When tetragonal Sc4SbTe3 (I4/mmm, no. 139) is calculated with r2SCAN+D4, for the best-conducting or the mean polarisation (remark: above a zero of ε1 at 1.47 eV that is too damped to count), the energy of the first plasmon for the polarisation of highest conductivity or averaged over polarisations is 16.47 eV.